First-principles data

r2SCAN, with independent particles run on IrO2 (Pa-3), gap: HSE06 finished: thickness giving an optical density (OD) of 3 at a wavelength of 193 nm = 55 nm, index of refraction of the film at 193 nm = 2.51, film k at 193 nm = 1.86